First-principles data

compound & symmetry & theory & ⟨q_Bader⟩(Cu) [e] & ⟨q_Bader⟩(C) [e] & ⟨q_Bader⟩(O) [e] & ⟨q_Bader⟩(N) [e] & ⟨q_Bader⟩(H) [e] \\
\hline
C22H16CuN10O6 & P-1, no. 2 & r²SCAN+rVV10 & 1.19 & 0.21 & -0.59 & -0.43 & 0.12 \\